formula; space group; method; remark; result
orthorhombic Ge2Sr; Imma, #74; r2SCAN; -; net moment per formula unit 0.00 μB
Sr2HgS3; C2/m; HSE06; -; total magnetic moment per formula unit 0.00 μB
triclinic B2F7Rb; P-1, #2; r2SCAN+rVV10; -; total spin moment 0.00 μB per formula unit
orthorhombic B2TaW; Pmmn, #59; PBE; -; total magnetic moment per formula unit 0.00 μB
rhombohedral HfMg16O48Sn15; R3, #146; r2SCANh; -; total spin moment 0.00 μB per formula unit
tetragonal AsTa; I4_1md, #109; r2SCAN+rVV10; -; total magnetic moment 0.00 μB per formula unit
rhombohedral BaLaO6RuSr; R3, #146; LDA; not the ground state; magnetic moment 2.97 μB/formula unit
monoclinic CuFe2O12P3; C2/c, #15; r2SCAN+U; -; magnetic moment 8.10 μB/formula unit
hexagonal FeNbS4; P-6m2, #187; SCAN; another spin order may be lower; total magnetic moment 2.72 μB per formula unit
cubic Mn3Sn; Fm-3m, #225; HSE06; not the ground state; net moment per formula unit 12.41 μB
trigonal CdO6S2Tc2; P-3m1, #164; r2SCAN; -; magnetic moment 0.00 μB per formula unit
LiSnBr3; R3c; PBEsol; -; total spin moment 0.00 μB/formula unit
tetragonal CsSbSr; P4/nmm, #129; PBE; -; total spin moment per formula unit 0.00 μB
monoclinic C9GaRbTe2; C2/m, #12; r2SCAN+rVV10; -; total magnetic moment 0.00 μB per formula unit
orthorhombic CsCu2O2Tl; Pmmn, #59; r2SCAN+U; -; magnetic moment per formula unit 0.00 μB
tetragonal AgKMnTe2; I-4m2, #119; HSE06; -; magnetic moment per formula unit 0.00 μB